compound	space group	system	functional	remark	result
ordered In0.25Ga0.75P0.75As0.25	Amm2	+1% strain along the [001] axis, no transverse cell relaxation	MACE-MPA-0+D3(BJ) (machine-learned potential)	-	lowest optical phonon at the zone centre (negative if imaginary) 63.12 cm⁻¹
Pt2AuCu	P4/mmm	-	EAM (force field)	-	lowest optical phonon at the zone centre (negative if imaginary) 95.59 cm⁻¹
ScInN	R-3m	-	SevenNet-0 (machine-learned potential)	-	lowest optical phonon at the zone centre (negative if imaginary) 12.90 cm⁻¹
wurtz-stannite Cu2CdSiS4	-	-0.75% strain applied along the [010] axis	r2SCAN meta-GGA	-	lowest optical phonon at the zone centre (negative if imaginary) 51.02 cm⁻¹; mean electronic relative permittivity 6.739; long-wavelength refractive index (mean over directions) 2.596
MoCrPt6	P4/mmm	-	SevenNet-l3i5 (machine-learned potential)	-	lowest optical phonon at the zone centre (negative if imaginary) 69.37 cm⁻¹
Bi2Ti4O11	C2/m	+1% uniaxial strain along [010]	r2SCAN meta-GGA	-	lowest optical phonon at the zone centre (negative if imaginary) -61.16 cm⁻¹
SrTiPt2Ga	I-4m2	-1.5% biaxial strain in (001), no Poisson relaxation	DFT (PBEsol)	-	lowest optical phonon at the zone centre (negative if imaginary) 97.64 cm⁻¹
Mo2ReSSe5	Cm	-2.4% biaxial strain in (001), no Poisson relaxation	rVV10	-	lowest optical phonon at the zone centre (negative if imaginary) 61.51 cm⁻¹
L1₂-ordered Pt3Ag	-	+0.8% strain applied along the [001] axis	DFT (PBEsol)	-	lowest optical phonon at the zone centre (negative if imaginary) 122.3 cm⁻¹
TiCuAl2	R3m	-	HSE06 hybrid DFT	-	lowest optical phonon at the zone centre (negative if imaginary) 109.0 cm⁻¹
TiTa2SiC4	P3m1	-	HSEsol	-	lowest optical phonon at the zone centre (negative if imaginary) 66.09 cm⁻¹
ZrAgGa2	P4/mmm	-	SOGGA	-	lowest optical phonon at the zone centre (negative if imaginary) 100.4 cm⁻¹
ordered In0.5Al0.5As0.5Sb0.5	Pmm2	+2.4% strain applied along the [010] axis	r2SCAN meta-GGA	-	lowest optical phonon at the zone centre (negative if imaginary) 37.94 cm⁻¹
BaRuAs	P4/nmm	biaxial ε∥ = -1%, (001) plane	r2SCAN meta-GGA	-	lowest optical phonon at the zone centre (negative if imaginary) 61.97 cm⁻¹
Hf3RuIn2	P4/mmm	-	DFT (PBEsol)	-	lowest optical phonon at the zone centre (negative if imaginary) 45.34 cm⁻¹; resistivity from phonons at 300 K (in the basal plane) 61.52 μΩ cm; resistivity from phonons at 300 K (along c) 116.7 μΩ cm; electron-phonon coupling constant λ 1.026; electrons' mean free path at 300 K 3.299 nm
GaAl6P3As4	C2/m	-	DFT (PBEsol)	-	lowest optical phonon at the zone centre (negative if imaginary) 65.78 cm⁻¹
MgPb2SSe2	P-3m1	-	r2SCAN meta-GGA	-	lowest optical phonon at the zone centre (negative if imaginary) 45.25 cm⁻¹; mean lattice thermal conductivity at 300 K 1.123 W/(m K); lattice thermal conductivity across the c axis at 300 K 1.073 W/(m K); lattice thermal conductivity along the c axis at 300 K 1.223 W/(m K); mean lattice thermal conductivity at 300 K with a single isotope of each element 1.125 W/(m K)
ordered SnS0.25Te0.75	R-3m	+2% strain along the [11-20] axis, no transverse cell relaxation	r2SCAN meta-GGA	-	lowest optical phonon at the zone centre (negative if imaginary) -82.53 cm⁻¹
Ti6PtAs2	P-62m	-	PET-OMat-S (machine-learned potential)	-	lowest optical phonon at the zone centre (negative if imaginary) 88.73 cm⁻¹
TiZn2Si	P4/mmm	+2% biaxial strain in the (001) plane, other dimensions held	r2SCAN meta-GGA	-	lowest optical phonon at the zone centre (negative if imaginary) 147.3 cm⁻¹
ordered AlP0.6As0.4	Imm2	pressurized to 2 GPa	r2SCAN meta-GGA	-	lowest optical phonon at the zone centre (negative if imaginary) 85.13 cm⁻¹; mean lattice thermal conductivity at 300 K 47.50 W/(m K); mean lattice thermal conductivity at 300 K with a single isotope of each element 47.50 W/(m K)
Ag2ZnPbS4	I-4	-	PET-OMat-S (machine-learned potential)	-	lowest optical phonon at the zone centre (negative if imaginary) 33.83 cm⁻¹
VFeRhPt	Pmmm	-	DFT (PBEsol)	doubtful	lowest optical phonon at the zone centre (negative if imaginary) 103.9 cm⁻¹
Zr2Si2TeSe	P4mm	+1% biaxial strain in the (110) plane	HSE06 hybrid DFT	-	lowest optical phonon at the zone centre (negative if imaginary) 84.86 cm⁻¹
ordered Mg0.2Cd0.2Zn0.6Se	R3m	-	r2SCAN meta-GGA	-	lowest optical phonon at the zone centre (negative if imaginary) 28.92 cm⁻¹; mean electronic relative permittivity 5.935; long-wavelength refractive index (mean over directions) 2.436
BaPbAs	P2_1/m	-	PET-MAD-S 1.6 (machine-learned potential)	-	lowest optical phonon at the zone centre (negative if imaginary) 25.30 cm⁻¹
Ti2MoCu	Fm-3m	-	DFT-LDA	-	lowest optical phonon at the zone centre (negative if imaginary) 188.9 cm⁻¹
TaNi2Cu	Pmmm	constrained to the TaPt2Cu lattice	r2SCAN meta-GGA	-	lowest optical phonon at the zone centre (negative if imaginary) 63.19 cm⁻¹
NaAlPb2O6	R3	-	MACE-MPA-0 (machine-learned potential)	-	lowest optical phonon at the zone centre (negative if imaginary) 108.7 cm⁻¹
MnRh2Al3	P4/mmm	biaxial ε∥ = +2%, (110) plane	MACE-MPA-0 (machine-learned potential)	-	lowest optical phonon at the zone centre (negative if imaginary) 86.49 cm⁻¹
Rh3Ga	Pmmn	-	PET-OMat-S (machine-learned potential)	-	lowest optical phonon at the zone centre (negative if imaginary) 102.3 cm⁻¹
epsilon-titanium monoxide	-	biaxial ε∥ = +3%, (0001) plane	HSE12	-	lowest optical phonon at the zone centre (negative if imaginary) 258.6 cm⁻¹